First-principles data

Hf$_3$V$_3$Ag$_4$ (space group Amm2) by GGA-PBEsol -> density of states N(E) averaged over approximately E$_F$ ± 0.4 eV 0.926 states/eV per atom
BaPtGaGe2 (space group I4mm) by GGA-PBEsol -> density of states N(E) averaged over approximately E$_F$ ± 0.4 eV 0.336 states/eV per atom
PdNiGe (space group P31m), Ga substituting for Ge (next to 6 Ni and 3 Pd), 1 in 9 by GGA-PBEsol -> density of states N(E) averaged over approximately E$_F$ ± 0.4 eV 0.366 states/eV per atom
Ti$_3$Nb$_{13}$ (space group Amm2) by HSE -> density of states N(E) averaged over approximately E$_F$ ± 0.4 eV 1.218 states/eV per atom